First-principles data

Task: estimate the SevenNet-0 (machine-learned potential) result for Cd₃Ir₂Ag (P4/mmm, #123).
Answer: volume of the unit cell 108.0 Å³ and number of atoms in the cell 6

Q: What does DFT-r2SCAN give for Zr3Cu5 (P1)?
A: The volume of the conventional unit cell is 1264 Å³, the number of atoms in the cell is 80 and the volume per atom is 15.80 Å³.

Q: What does r²SCAN+rVV10 give for BaBiCuTe₃ (P2₁/m, #11)?
A: The cell volume (12 atoms) is 399.0 Å³.

Task: estimate the DFT-r2SCAN result for CsIrF6 (R-3).
Answer: unit cell volume (hexagonal axes, 24 atoms) 423.6 Å³ and volume per atom 17.65 Å³

Q: What does DFT-r2SCAN give for NaBaSb (P4/nmm, #129)?
A: The volume of the conventional unit cell is 213.4 Å³, the number of atoms in the cell is 6 and the volume per atom is 35.57 Å³.

Task: estimate the PBE0 result for CsSnBi (Imm2, #44).
Answer: volume of the conventional unit cell 525.2 Å³ and number of atoms in the cell 12

Task: estimate the PET-MAD-S 1.6 (machine-learned potential) result for Cs2SiTe4 (P-1).
Answer: conventional cell volume 626.3 Å³, number of atoms in the cell 14 and volume per atom 44.74 Å³

Q: What does DFT-PBEsol give for CdIn (Pmmn, #59)?
A: The unit cell volume (4 atoms) is 91.81 Å³ and the volume per atom is 22.95 Å³.

Q: What does DFT-r2SCAN give for Sr₂VH₆ (Fm-3m, #225)?
A: The unit cell volume (Z = 4) is 453.6 Å³.

Q: What does DFT-r2SCAN give for TiCo (Pm-3m, #221)?
A: The conventional cell volume (2 atoms) is 26.65 Å³ and the volume per atom is 13.33 Å³.

Task: estimate the DFT-r2SCAN result for Sr₃Hg₄CdO₈ (R-3m, #166).
Answer: unit cell volume (hexagonal axes, 48 atoms) 920.2 Å³ and volume per atom 19.17 Å³

Task: estimate the DFT-PBEsol result for RhB (I4/mmm, #139) (remark: doubtful: it relaxed to a cell whose proportions differ from the given one's by over 8%).
Answer: conventional cell volume (Z = 4) 93.29 Å³

Task: estimate the DFT-r2SCAN result for SrPtGa₂Si (Imm2, #44).
Answer: volume of the unit cell (Z = 2) 193.0 Å³

Task: estimate the r²SCAN+rVV10 result for hydronium alunite (Al₃H₉S₂O₁₅) (R3m, #160).
Answer: volume of the conventional unit cell (hexagonal axes, 87 atoms) 714.3 Å³

Q: What does DFT-PBEsol give for VGa (Cmcm, #63)?
A: The unit-cell volume is 109.7 Å³, the number of formula units Z is 4 and the volume per atom is 13.71 Å³.

Task: estimate the MACE-MPA-0 (machine-learned potential) result for CsCNTe (Pnma, #62) (remark: doubtful: it relaxed to a cell whose proportions differ from the given one's by over 8%).
Answer: unit cell volume 561.9 Å³ and number of formula units Z 4

Q: What does DFT (LDA) give for Ca₃NbVO₈ (Cm, #8)?
A: The volume of the unit cell (26 atoms) is 342.6 Å³ and the volume per atom is 13.18 Å³.

Task: estimate the DFT-r2SCAN result for CuAgZnSiSTe₃ (P1, #1).
Answer: unit-cell volume 205.8 Å³, number of formula units Z 1 and volume per atom 25.72 Å³

Q: What does SevenNet-l3i5 (machine-learned potential) give for RhCo (Fd-3m)?
A: The unit cell volume is 401.8 Å³ and the number of formula units Z is 16.

Q: What does PET-MAD-S 1.6+D3(BJ) (machine-learned potential) give for GaAl₃N₄ (P3m1, #156)?
A: The unit cell volume is 84.43 Å³ and the number of atoms in the cell is 8.

Task: estimate the DFT-HSE06 result for Pb₃Cd₂S₃Te₂ (R3m, #160).
Answer: unit cell volume (hexagonal axes) 807.7 Å³ and number of atoms in the cell 30

Q: What does DFT-PBEsol give for stannite Cu2HgSnSe4 (I-42m)?
A: The volume of the conventional unit cell (16 atoms) is 387.6 Å³ and the volume per atom is 24.22 Å³.

Q: What does DFT-r2SCAN give for HfTi₂C₂N (P-3m1, #164)?
A: The volume of the conventional unit cell is 64.21 Å³ and the number of formula units Z is 1.

Q: What does r²SCAN+D3(BJ) give for C6H14N4O4Se2 (P-1)?
A: The conventional cell volume is 316.5 Å³ and the number of atoms in the cell is 30.

Q: What does DFT-PBEsol give for VB₃ (R-3m, #166)?
A: The volume of the unit cell (hexagonal axes, Z = 6) is 184.0 Å³.

Task: estimate the HSEsol result for Sc₂HfPt₂ (P-3m1, #164).
Answer: unit cell volume 100.3 Å³, number of formula units Z 1 and volume per atom 20.06 Å³

Q: What does DFT-PBEsol give for Sc₃TaN₄ (Cmmm, #65)?
A: The cell volume V is 172.8 Å³ and the number of formula units Z is 2.

Q: What does r²SCAN+rVV10 give for Hg2TeSe (P3221)?
A: The conventional cell volume (12 atoms) is 343.8 Å³.

Task: estimate the PBEsol+D3(BJ) result for ZnSnN₂ (R3m, #160).
Answer: unit cell volume (hexagonal axes, 12 atoms) 161.5 Å³ and volume per atom 13.46 Å³

Q: What does DFT-r2SCAN give for MnAu₅ (P-3m1, #164)?
A: The unit cell volume is 103.9 Å³ and the number of atoms in the cell is 6.

Task: estimate the DFT-r2SCAN result for MoSiC₂ (P3m1, #156).
Answer: unit cell volume 46.48 Å³ and number of formula units Z 1

Task: estimate the r²SCAN+SOC result for Ba₂Zn₂AsSbF₂ (P4mm, #99).
Answer: conventional cell volume 182.4 Å³, number of formula units Z 1 and volume per atom 22.80 Å³